Calculated properties

| Compound | Symmetry | Case | Functional | Remark | Result |
|---|---|---|---|---|---|
| orthorhombic AlFeZr | Imma | - | r²SCAN | - | mean energy of a set of vacancies 2.61 eV |
| Sc4Ru3Co | I4/mmm | neutral H interstitial, 32-atom cell, from the pure elements | r²SCAN+rVV10+SOC | doubtful: it includes the strain energy of another functional's geometry | formation energy -0.90 eV |
| triclinic MgV6O14(OH)2·2H2O | P1 | - | r²SCAN+U | - | mean Bader charge (Mg) 1.79 e; mean Bader charge (V) 2.26 e; mean Bader charge (O) -1.07 e; mean Bader charge (H) 0.64 e |
| monoclinic FeGe2O6Zn | C2/c | - | r²SCAN+U | - | energy above hull 26 meV/atom; density 5.32 g/cm³ |
| cubic FeNiTiZn | F-43m | - | mBEEF | - | formation energy -0.28 eV per atom |
| Ag9Au2Sn | P4/mmm | - | r²SCAN | - | resistivity times mean free path along worst axis 13.2 ×10⁻¹⁶ Ω m² |
| Ta2NiP | Amm2 | - | r²SCAN | - | unscreened plasma energy of free electrons 3.66 eV; least unscreened plasma energy over polarisations 3.20 eV; lowest plasmon 21.46 eV; sunlight absorbed by an opaque piece 45 %; daylight through a 10 nm film 19 %; width of hyperbolic range 0.00 eV |
| tetragonal ordered AuBr0.5I0.5 | P-421m | +1% uniaxial strain along [110], other dimensions held | DD-r²SCANH+SOC | - | calculated band gap 2.75 eV |
| Mg2Ag | P-62m | - | r²SCAN | - | electrons per atom (filled shells, Ag 4d) 9.9; band centre from the Fermi level (filled shells, Ag 4d) -5.31 eV |
| Ca(HSeO3)2·H2O | P-1 | at 300 K | r²SCAN | - | lattice thermal conductivity 1.8 W/(m K); isotopically pure lattice thermal conductivity 1.8 W/(m K); lattice thermal conductivity in 100 nm grains 1.6 W/(m K); lattice thermal diffusivity 0.83 mm²/s; isochoric heat capacity 2.16 MJ/(m³ K) |
| AlSb | - | holes | PBEsol on HSE06 bands with spin–orbit coupling | - | highest phonon energy 42 meV |
| monoclinic CaN3W | C2/m | - | r²SCAN | - | cohesive energy with spin-orbit coupling 5.60 eV/atom |
| tetragonal Cr2GaMn3 | P4/mmm | - | r²SCAN | - | Curie Weiss temperature -3380 K |
| orthorhombic ordered Mg0.5Zn0.5S | Pmc21 | -2.4% uniaxial strain along [010] | HSE | - | calculated band gap 3.78 eV |
| orthorhombic BaLiSScSe2 | Cmcm | +2% biaxial strain in the (100) plane, other dimensions held | r²SCAN | - | energy relative to the unstrained cell 7.101 meV/atom; mean in-plane stress, positive in tension 2.305 GPa |
| trigonal O2SeY2(01-11) slab | P-3m1 | - | r²SCAN | - | surface ionization energy 4.92 eV |